Simulation summary

## K<sub>2</sub>CuMgCl<sub>5</sub> [Cmc2<sub>1</sub>, #36]
r2SCAN + SOC results
r2SCAN band gap with spin-orbit coupling: 2.62 eV

## RbNaGeO<sub>3</sub> [Pna2<sub>1</sub>, #33]
r2SCAN + SOC results
r2SCAN band gap with spin-orbit coupling: 3.95 eV

## Sn3GeTe4 [R3m]
r2SCAN + SOC results
r2SCAN band gap with spin-orbit coupling: 0.09 eV

## AlHS [Pnnm, #58]
r2SCAN + SOC results
r2SCAN band gap with spin-orbit coupling: 3.84 eV

## K<sub>3</sub>Y<sub>2</sub>ScO<sub>6</sub> [C2/m, #12]
r2SCAN + SOC results
r2SCAN band gap with spin-orbit coupling: 4.38 eV

## C16H14CdN6S4 [P-1]
r2SCAN + SOC results
r2SCAN band gap with spin-orbit coupling: 2.55 eV

## RbCr<sub>2</sub>RhO<sub>8</sub> [C2/m, #12]
r2SCAN + SOC results
r2SCAN band gap with spin-orbit coupling: 0.95 eV

## Sr<sub>2</sub>(C<sub>2</sub>HO<sub>4</sub>)<sub>2</sub>(C<sub>2</sub>O<sub>4</sub>)·2H<sub>2</sub>O [P2<sub>1</sub>/c, #14]
r2SCAN + SOC results
r2SCAN band gap with spin-orbit coupling: 3.23 eV